DFT results

## Sc2SbSe [Fd-3m]
DFT-r2SCAN results
unit-cell volume (Z = 16): 1461 Å³

## CdO [Fm-3m]
HISS results
unit-cell volume: 102.5 Å³
number of formula units Z: 4

## Ba4Sr3MgSi4 [Pm]
DFT-r2SCAN results
unit-cell volume (12 atoms): 409.4 Å³

## MgHg4SSeTe3 [Cm]
DFT-PBEsol results
unit-cell volume: 614.1 Å³
number of formula units Z: 2

## Mn3FeB3C [Pm]
DFT-HSE06 results
remark: doubtful: it relaxed to a cell whose proportions differ from the given one's by over 8%
unit-cell volume: 71.62 Å³
number of atoms in the cell: 8

## SmZrO2N [Pmn21]
DFT-r2SCAN results
unit-cell volume (20 atoms): 269.8 Å³

## MoFeCoPb [F-43m]
r2SCAN-L results
unit-cell volume (16 atoms): 237.8 Å³

## Li2In4AlAs3Se4 [I-4m2]
r2SCAN+rVV10 results
unit-cell volume: 724.4 Å³
number of atoms in the cell: 28

## C20H19ClN2O [P1]
r2SCAN+rVV10 results
unit-cell volume (Z = 1): 402.1 Å³

## Li5GeAs3 [C2/c]
r2SCAN+rVV10 results
unit-cell volume (Z = 4): 651.2 Å³

## HfCr2AlC2 [P63/mmc]
r2SCAN+rVV10 results
unit-cell volume: 146.7 Å³
number of atoms in the cell: 12
volume per atom: 12.22 Å³

## Al2SbAs [P-4m2]
DFT-PBE results
unit-cell volume: 107.1 Å³
number of formula units Z: 1

## Cd2OSe [I-42d]
PET-OMat-S (machine-learned potential) results
unit-cell volume: 360.0 Å³
number of atoms in the cell: 16
volume per atom: 22.50 Å³

## In8P7Sb [Cm]
PET-OMat-S (machine-learned potential) results
unit-cell volume: 882.5 Å³
number of formula units Z: 2

## cesium strontium bromide [Pnma]
DFT-PBE results
unit-cell volume: 847.8 Å³
number of atoms in the cell: 20

## ZrS [P4/nmm]
DFT-HSE06 results
unit-cell volume: 70.82 Å³
number of formula units Z: 2

## Y2Cu6Ga [P-3m1]
DFT-r2SCAN results
unit-cell volume: 142.0 Å³
number of formula units Z: 1

## Gd8Lu7GaO24 [P-1]
DFT-r2SCAN results
unit-cell volume (Z = 1): 537.2 Å³
volume per atom: 13.43 Å³

## CuVO3 [Pnma]
r2SCAN+rVV10 results
unit-cell volume (Z = 4): 206.8 Å³
volume per atom: 10.34 Å³

## CoPtNi4Si6 [Pmm2]
DFT-r2SCAN results
unit-cell volume: 142.1 Å³
number of formula units Z: 1
volume per atom: 11.84 Å³

## Hf2TiSnS4Se4 [C2/m]
r2SCAN+D3(BJ) results
unit-cell volume: 561.8 Å³
number of atoms in the cell: 24

## Ta3VO10 [P1]
BEEF-vdW results
unit-cell volume: 168.6 Å³
number of formula units Z: 1
volume per atom: 12.05 Å³

## perovskite-type HoRh3B
DFT-r2SCAN results
unit-cell volume (5 atoms): 71.95 Å³
volume per atom: 14.39 Å³

## AuGaSe2O8 [C2/m]
MACE-MPA-0 (machine-learned potential) results
remark: doubtful: it relaxed to a cell whose proportions differ from the given one's by over 8%
unit-cell volume (24 atoms): 438.0 Å³
volume per atom: 18.25 Å³

## Ga3S7 [Cc]
r2SCAN+rVV10 results
unit-cell volume (Z = 8): 1813 Å³
volume per atom: 22.66 Å³

## Ti7Al13 [Pmmm]
DFT-r2SCAN results
unit-cell volume: 632.0 Å³
number of atoms in the cell: 40

## C10H6B2F4N4 [C2/m]
r2SCAN+D3(BJ) results
unit-cell volume: 535.4 Å³
number of atoms in the cell: 52

## CdZnTe2 [R3m]
PET-MAD-S 1.6 (machine-learned potential) results
unit-cell volume (hexagonal axes): 381.1 Å³
number of atoms in the cell: 12

## Mn3AlC [Pm-3m]
DFT-PBE results
unit-cell volume (Z = 1): 54.87 Å³

## NbW3S8 [Pm]
r2SCAN+D3(BJ) results
unit-cell volume (Z = 1): 222.3 Å³

## V12CuGa3 [Pmmm]
DFT-r2SCAN results
unit-cell volume: 218.2 Å³
number of atoms in the cell: 16

## NbCu [P63/mmc]
r2SCAN+SOC results
unit-cell volume: 65.27 Å³
number of formula units Z: 2